HSE06 hybrid DFT predicts that an O dopant on a S site in BiGa2S4 in No. 126 has an E(2+/0) - E_VBM of 0.36 eV and an E_CBM - E(2+/0) of 2.94 eV. r2SCAN+U predicts that Mn3WO6 in No. 148 has a hydrostatic pressure coefficient of the energy gap of -28.9 meV/GPa, a computed band-gap deformation potential dE_g/d ln V of 3.94 eV, a computed logarithmic volume derivative of the minimum direct bandgap of 3.82 eV, a d ln μ/d ln V of the magnetic moment μ of 0.09 and a bulk modulus under hydrostatic loading of 136 GPa. r2SCAN with spin–orbit coupling predicts that electrons as charge carriers in SrLuCuS3 in No. 63 has an absolute Seebeck coefficient S(T = 600 K) at doping level N = 1e+18 cm⁻³ of -529 μV/K, an absolute Seebeck coefficient S(T = 600 K) at doping level N = 1e+19 cm⁻³ of -332 μV/K, an absolute Seebeck coefficient S(T = 600 K) at doping level N = 1e+20 cm⁻³ of -151 μV/K and an absolute Seebeck coefficient S(T = 600 K) at doping level N = 1e+21 cm⁻³ of -43 μV/K. r2SCAN meta-GGA gives CaMg3Rh2 in No. 191 an electron occupation of the 4d subshell per rhodium atom of 9.0 and an EF-referenced center of mass of the occupied Rh 4d partial DOS of -1.83 eV.